First-principles data

Sc2Zn5In (space group Cmcm, #63)
functional: r2SCAN
reflectance at 450 nm: 42 %
reflectance at 550 nm: 48 %
reflectance at 633 nm: 60 %
reflectance at 650 nm: 61 %

Cu2ZnSnSeS3 (space group P1, #1)
functional: r²SCAN with spin–orbit coupling
remark: The undoped crystal's own electrons and holes change the coefficient by 10 μV/K or more up to 10¹⁹ per cm³ at 600 K and up to 10¹⁹ at 900 K, and the second set's often at heavier doping and lower temperature too. Those values, of which some even have their sign reversed, hang on the gap, and on giving electrons and holes the same relaxation time. r2SCAN usually makes a gap too narrow. HSE06 gives these bands a gap of 1.16 eV
electrical conductivity divided by relaxation time (undoped, third-best conducting axis, 300 K): 0.00083 ×10¹⁸ per Ω m s
electrical conductivity divided by relaxation time (undoped, third-best conducting axis, 600 K): 0.10 ×10¹⁸ per Ω m s
electrical conductivity divided by relaxation time (undoped, third-best conducting axis, 900 K): 0.60 ×10¹⁸ per Ω m s